Calculated properties

| Formula | Space group | measured | Method | Result |
|---|---|---|---|---|
| GeIrF8 | P21212 | - | r²SCAN+rVV10 | atomic volume 12 Å^3/atom |
| Ru2ZnGa2 | P4/mbm | - | r2SCAN meta-GGA | ρ × λ (worst axis) 282 ×10⁻¹⁶ Ω m² |
| Fe2CoSn | F-43m | - | r2SCAN meta-GGA | plasma energy 6.17 eV; Fermi-surface rms average of v_F 4.53 ×10⁵ m/s; ρλ 8.91 ×10⁻¹⁶ Ω m²; current spin polarization 79 % |
| Ba3Cr2O8 | Cc | Ba3Cr2O8 (hexagonal, R-3m): density = 5.25 g/cm³ (298 K) | r²SCAN+U | G 34.9 GPa; modulus of elasticity in tension 91.1 GPa; transverse contraction ratio 0.31; calculated density 5.24 g/cm3; bulk modulus −V(∂P/∂V) 77.8 GPa; universal elastic anisotropy index 0.28 |